paraelectric lithium metatantalate | DFT (PBEsol) | volume of the conventional unit cell (hexagonal axes) 319.0 Å³ | number of atoms in the cell 30 | volume per atom 10.63 Å³
MgZn2-type HfMn2 | r2SCAN0 | volume of the conventional unit cell 224.2 Å³ | number of formula units Z 4
SrO2 (Cmcm) | DFT (PBEsol) | volume of the conventional unit cell (Z = 4) 205.6 Å³
zirconium(IV) selenide (ZrSe2) (R3m) | GFN1-xTB (tight binding) (remark: doubtful: it relaxed to a cell whose proportions differ from the given one's by over 8%) | volume of the conventional unit cell (hexagonal axes) 214.2 Å³ | number of atoms in the cell 9 | volume per atom 23.80 Å³